{"formula": "tetragonal Ge2Ta", "sg": "P4/nmm", "xc": "GGA-PBEsol", "volume of the unit cell [Å³]": 99.91, "number of atoms in the cell": 6}
{"formula": "orthorhombic MgMn3STe3", "sg": "Amm2", "xc": "HSE06", "remark": "not the ground state", "cell volume [Å³]": 483.6, "number of formula units Z": 2}